DFT results

AlBaMg2Pt [P4/mmm] / r2SCAN meta-GGA / distance between the nearest platinum and aluminum atoms 2.43 Å / distance between the nearest magnesium and platinum atoms 2.57 Å / distance between the nearest barium and magnesium atoms 3.53 Å
O9Rb2Si3Th [P63/m] / r2SCAN meta-GGA (remark: without LO-TO splitting) / highest-frequency Γ mode without LO–TO splitting 1121 cm^-1